* CrIr$_{5}$ in P$\bar{6}$2m, No. 189: r2SCAN energy above the convex hull 86 meV/atom, cohesive energy of the solid 6.61 eV per atom, DOS at the Fermi level 0.85 per eV per atom, bare electronic specific heat coefficient γ 12.06 mJ/(mol K²), mass density 20.12 g/cm3, DFT+SOC formation energy -0.092 eV per atom
* YFe4Si2 in Pnnm: r2SCAN energy above the convex hull 31 meV/atom, cohesive energy of the solid 4.98 eV per atom, DOS at the Fermi level 0.42 per eV per atom, bare electronic specific heat coefficient γ 6.86 mJ/(mol K²), mass density 6.14 g/cm3